When amorphous Si90Y10 oxide is calculated with r²SCAN+rVV10 (remark: a learned potential made the glass; the cells have voids), the harmonic heat capacity (100 K) is 0.252 J/(g K), the harmonic heat capacity (150 K) is 0.390 J/(g K), the harmonic heat capacity (200 K) is 0.506 J/(g K), the harmonic heat capacity (250 K) is 0.602 J/(g K), the harmonic heat capacity (300 K) is 0.684 J/(g K) and the harmonic heat capacity (400 K) is 0.807 J/(g K).
We ran DFT-r2SCAN on amorphous Ni56Si23Mo21 (remark: a learned potential made the glass) and found that its harmonic heat capacity (500 K) is 0.403 J/(g K) and its harmonic heat capacity (600 K) is 0.408 J/(g K).
When amorphous Fe67B33 is calculated with DFT-r2SCAN (remark: a learned potential made the glass), the harmonic heat capacity (100 K) is 0.224 J/(g K), the harmonic heat capacity (150 K) is 0.336 J/(g K), the harmonic heat capacity (200 K) is 0.410 J/(g K), the harmonic heat capacity (250 K) is 0.461 J/(g K), the harmonic heat capacity (300 K) is 0.495 J/(g K) and the harmonic heat capacity (400 K) is 0.538 J/(g K).
We ran r²SCAN+rVV10 on a-Ge0.05Te0.8Se0.15 (remark: a learned potential made the glass) and found that its harmonic heat capacity (100 K) is 0.176 J/(g K), its harmonic heat capacity (150 K) is 0.194 J/(g K), its harmonic heat capacity (200 K) is 0.201 J/(g K), its harmonic heat capacity (250 K) is 0.205 J/(g K), its harmonic heat capacity (300 K) is 0.207 J/(g K) and its harmonic heat capacity (400 K) is 0.209 J/(g K).
When amorphous Ta84Zr16 oxide is calculated with r²SCAN+rVV10 (remark: a learned potential made the glass), the harmonic heat capacity (100 K) is 0.132 J/(g K), the harmonic heat capacity (150 K) is 0.195 J/(g K), the harmonic heat capacity (200 K) is 0.243 J/(g K), the harmonic heat capacity (250 K) is 0.280 J/(g K), the harmonic heat capacity (300 K) is 0.307 J/(g K) and the harmonic heat capacity (400 K) is 0.344 J/(g K).
When amorphous Si94B6 oxynitride with 82% N is calculated with r²SCAN+rVV10 (remark: a learned potential made the glass), the harmonic heat capacity (500 K) is 0.969 J/(g K) and the harmonic heat capacity (600 K) is 1.04 J/(g K).
We ran r²SCAN+rVV10 on amorphous Ge30Si28Se42 (remark: a learned potential made the glass) and found that its harmonic heat capacity (500 K) is 0.382 J/(g K) and its harmonic heat capacity (600 K) is 0.386 J/(g K).
We ran r²SCAN+rVV10 on amorphous Sb29Ge26Te24Se21 (remark: a learned potential made the glass) and found that its harmonic heat capacity (100 K) is 0.190 J/(g K), its harmonic heat capacity (150 K) is 0.217 J/(g K), its harmonic heat capacity (200 K) is 0.228 J/(g K), its harmonic heat capacity (250 K) is 0.234 J/(g K), its harmonic heat capacity (300 K) is 0.238 J/(g K) and its harmonic heat capacity (400 K) is 0.241 J/(g K).
We ran r²SCAN+rVV10 on a-Ge0.24Te0.22Se0.54 (remark: a learned potential made the glass) and found that its harmonic heat capacity (500 K) is 0.278 J/(g K) and its harmonic heat capacity (600 K) is 0.279 J/(g K).
We ran r²SCAN+rVV10 on amorphous silicon zirconium oxynitride (Zr/(Si+Zr) = 0.17, N/(N+O) = 0.16) (remark: a learned potential made the glass) and found that its harmonic heat capacity (100 K) is 0.221 J/(g K), its harmonic heat capacity (150 K) is 0.354 J/(g K), its harmonic heat capacity (200 K) is 0.466 J/(g K), its harmonic heat capacity (250 K) is 0.560 J/(g K), its harmonic heat capacity (300 K) is 0.638 J/(g K) and its harmonic heat capacity (400 K) is 0.756 J/(g K).
We ran r²SCAN+rVV10 on a-Ge0.25As0.4Se0.35 (remark: a learned potential made the glass) and found that its harmonic heat capacity (500 K) is 0.322 J/(g K) and its harmonic heat capacity (600 K) is 0.324 J/(g K).
We ran r²SCAN+rVV10 on a-Ta0.58Bi0.34Ti0.08O2.12 (remark: a learned potential made the glass) and found that its harmonic heat capacity (500 K) is 0.326 J/(g K) and its harmonic heat capacity (600 K) is 0.337 J/(g K).